Calculated properties

Hf3Ir2CuInSb2 (Imm2) was studied in TASK, where its calculated excess of the least direct gap over the band gap in TASK equals 0.31 eV.

V2B (Fddd) was studied in r²SCAN, where its permittivity at 633 nm (ε1) equals 4.5 and its permittivity at 633 nm (ε2) equals 31.

Within r2SCAN+rVV10, Ta3WS8 (Pma2) is found to have a barrier to sliding of 0.18 meV/Å² and a barrier to sliding, at the harder gap if there are two of 0.18 meV/Å².

Within r²SCAN, LiSrB9O15 (R3c) is found to have a field gradient Vzz (Li) of 0.046 ×10²¹ V/m², a field gradient's asymmetry (Li) of 0.00, a quadrupole coupling size (Li) of 0.045 MHz, a highest NQR line (Li) of 0.022 MHz, a field gradient Vzz (Sr) of 5.60 ×10²¹ V/m² and a field gradient's asymmetry (Sr) of 0.00.

Within r²SCAN, AgTaO2F2 (P21/m) is found to have an electron Frohlich coupling of 3.69, an electron polaron binding of 173 meV, an electron polaron mass of 2.1 m_e and a mean longitudinal polar phonon of 44 meV.

RbGeIO6 (P312) was studied in r²SCAN, where its refractive indices for light polarised (across c) equals 1.766 and its refractive indices for light polarised (along c) equals 1.538.

BaCa2AgF8 (P-1) was studied in r²SCAN, where its other spins edge below the valence band top equals 0.16 eV and its other spins edge above the conduction band bottom equals 4.12 eV.

NiPt5 (C2/m) was studied in r²SCAN, where its states at the Fermi level equals 0.90 per eV per atom.

Within r2SCAN+rVV10, Na3Sr3AlP4 (P63mc) is found to have a mean electron mass of 0.37 electron masses.

Within r²SCAN, Ac2Al2Ge (Cmcm) is found to have a states at the Fermi level of 0.45 per eV per atom.

Cd3HgS2Te2 (P3m1) (uniaxial [0001] strain of +1%) was studied in r²SCAN (remark: without LO-TO splitting), where its top optical phonon equals 272 cm⁻¹.

Within HSE06, LaZnSi (I41md) (remark: doubtful: it includes the strain energy of another functional's geometry) is found to have an energy of formation of -0.7 eV per atom.

Fe3Zn3As4 (Cm) was studied in r2SCAN+rVV10, where its net moment equals 0.0 μB per atom.

Within PBEsol+D3(BJ), Zn3Ga3Sb2AsS3 (Cm) (remark: doubtful: it includes the strain energy of another functional's geometry) is found to have an energy of formation of -0.4 eV per atom.

Within DD-r2SCANH with spin-orbit coupling, Mg3Nb6O11 (P-3m1) is found to have an excess of the least direct gap over the band gap by DD-r2SCANH of 0.50 eV.

Within r²SCAN, YV2Al20 (Fd-3m) is found to have an interband ε2 (3 eV) of 20 and an interband ε2 (5 eV) of 7.7.

PdCu5Zn6 (Cmmm) was studied in PET-MAD-S 1.6 (machine-learned potential), where its bulk modulus equals 118 GPa.

Ti3NbN4 (Pm-3m) was studied in r²SCAN, where its volume equals 10 Å³ per atom.

Within r²SCAN, NaCrTiS4 (Cm) is found to have a lowest optical phonon at the zone centre (negative if imaginary) of -62.93 cm⁻¹.

Within r²SCAN, aluminum niobate (AlNbO4) (F-43m) (at a pressure of 4 GPa) is found to have a lowest optical phonon at the zone centre (negative if imaginary) of -106.0 cm⁻¹, a mean electronic relative permittivity of 2.225, a long-wavelength refractive index (mean over directions) of 1.492 and a birefringence (extraordinary less ordinary index) of 0.000.

SnPb2TeO4Br2 (Amm2) ((100) plane strained biaxially by -2.4%) was studied in r²SCAN, where its volume equals 20 Å³ per atom.

MnFe2Pt2Ni5 (P4/mmm) (uniaxial [100] strain of +1%) was studied in CHGNet 0.3.0 (machine-learned potential), where its volume equals 12 Å³ per atom.

BiHfSbO4S (P21/c) was studied in HSE06, where its calculated band gap equals 2.0 eV.

Within r2SCAN+rVV10, TlGaOSe (Pca21) is found to have a field gradient Vzz (O) of -10.0 ×10²¹ V/m², a field gradient's asymmetry (O) of 0.12, a quadrupole coupling size (O) of 6.22 MHz, a highest NQR line (O) of 1.86 MHz, a field gradient Vzz (Se) of 23.3 ×10²¹ V/m² and a field gradient's asymmetry (Se) of 0.22.

Within r2SCAN+rVV10, TaTe3 (P21/m) is found to have an interband ε2 (3 eV) of 10 and an interband ε2 (5 eV) of 11.

Within PET-MAD-S 1.6 (machine-learned potential), La4Ru4Si3Ge (I4mm) (at a pressure of 1.5 GPa) is found to have a lowest optical phonon at the zone centre (negative if imaginary) of 77.02 cm⁻¹.

H at an interstitial site in magnesium germanium nitride (MgGeN2) (I-42d) was studied in r2SCAN with HSE06 band edges, where its transition level above valence band (+1/-1) equals 3.11 eV and its transition level below conduction band (+1/-1) equals 0.85 eV.

In on the Mn site in Y2MnSe4 (I41/amd) (substituted fraction x = 1/4) was studied in HSE06 (remark: doubtful: it includes the strain energy of another functional's geometry), where its substitution energy equals 1.4 eV.

Fe11Ti5O24 (P1) was studied in r2SCAN+U, where its energy above hull equals 18 meV/atom and its density equals 4.93 g/cm³.

Valence-band holes in magnesium telluromolybdate (MgMoTeO6) (P21212) was studied in HSE06 + spin-orbit coupling, where its highest power factor over relaxation time (300 K) equals 20 ×10¹⁰ W/(m K² s), its highest power factor over relaxation time (600 K) equals 28 ×10¹⁰ W/(m K² s) and its highest power factor over relaxation time (900 K) equals 29 ×10¹⁰ W/(m K² s).

Within r2SCAN+rVV10 with HSE06 band edges, the wurtzite-stannite Cu2ZnSiS4(010)/6H SiC(10-10) heterojunction is found to have a valence offset (film less substrate) of 0.676 eV and a conduction offset (film less substrate) of 0.462 eV.

Hg2BeTe3 (Cc) (temperature: 300) was studied in r²SCAN, where its lattice thermal conductivity in its best direction at 300 K by the Boltzmann equation in r2SCAN equals 0.79 W/(m K), its mean lattice thermal conductivity with one isotope of each element at 300 K by the Boltzmann equation in r2SCAN equals 0.72 W/(m K), its share of the heat-carrying phonons' scattering that is by four-phonon collisions at 300 K by the Boltzmann equation in r2SCAN equals 27.1 %, its free path beyond which half of the heat is carried at 300 K by the Boltzmann equation in r2SCAN equals 57.2 nm, its lattice thermal conductivity along a at 300 K by the Boltzmann equation in r2SCAN equals 0.70 W/(m K) and its lattice thermal conductivity along b at 300 K by the Boltzmann equation in r2SCAN equals 0.70 W/(m K).